Simulation summary

Task: estimate the r2SCAN+rVV10 result for WSi2 (001) on top of MgO (100), coincidence cell 2 (remark: this method failed a lab check: work of separation).
Answer: work of separation 0.697 J m-2

Q: What does r2SCAN+rVV10 give for YSi (111) on top of Bi2MoO6 (110) (remark: this method failed a lab check: work of separation)?
A: The work of separation is 2.05 J m-2.